Ca4Bi6O13 (Amm2, #38) | HSE06 | volume 16.4 Å^3/atom
Mg2RuSn (P63/mmc, #194) | r2SCAN | reflectivity (450 nm) 35 % | reflectivity (550 nm) 46 % | reflectivity (633 nm) 50 % | reflectivity (650 nm) 51 %